Simulation summary

BCaN₃Sr₂ (110) in P4/mmm, BCaN3Sr2-terminated, with BCaN3Sr2 beneath; r²SCAN; outward relaxation of surface Ca atoms relative to the slab center -0.32 Å; outward relaxation of surface B atoms relative to the slab center 0.03 Å; outward relaxation of surface Sr atoms relative to the slab center 0.09 Å
LiNi₁₆Sr₂ in R3m; r²SCAN; work of adhesion on sapphire(0001) (r2SCAN) 1.45 J/m²; r2SCAN ratio of work of adhesion on sapphire(0001) to work of cohesion 0.48
GeRhTe₄ in C2/m; r²SCAN+rVV10; average volume per atom 25.5 Å³/atom
CLa₅O₄ in Immm; r²SCAN; ρλ product along the least favorable axis 19.4 ×10⁻¹⁶ Ω m²
X2-Lu₂O₅Si in C2/c, free holes; HSE06 with spin–orbit coupling; (PF/τ)_max (300 K) 15 ×10¹⁰ W/(m K² s); (PF/τ)_max (600 K) 17 ×10¹⁰ W/(m K² s)
Ca₂HN in R3̄m; AFQMC on cohesion (against r²SCAN); cohesive energy correction ΔE_coh from AFQMC -0.20 eV/atom
AlGa₃Se₃Te in P3m1; HSE06+D3; electron band mass 0.20 m_0
Ni₃O₈Zn₂ in C2/m; Boltzmann equation in r²SCAN+U; κC/(κP + κC) at room temperature (r2SCAN+U phonon BTE) 1.75 %; κL,max/κL,min at room temperature from the r²SCAN+U phonon BTE 1.75; minimum over directions of the lattice thermal conductivity κl at room temperature from Boltzmann transport using r2SCAN with a Hubbard U correction 12.72 W/m-K; mean phonon Γ/ω (r2SCAN+U, 300 K) 1.1 %; r2SCAN+U direction-averaged lattice thermal conductivity κL at room temperature 17.47 W/m-K
AsBiO₃ in P2₁/c; an optimally tuned hybrid with spin-orbit coupling; calculated Eg 3.80 eV
NdAgAs2 in Pnma; r²SCAN; principal EFG component Vzz at the Ag site 0.13 ×10²¹ V/m²; asymmetry parameter of the electric field gradient at Ag 0.28
Ti₂V in I4/mmm; PBEsol; average volume per atom 15.3 Å³/atom
CuAl2-type NiTa₂, at a temperature of 300 K; r²SCAN; 50% thermal conductivity accumulation frequency 74 cm⁻¹; 90% thermal conductivity accumulation frequency 198 cm⁻¹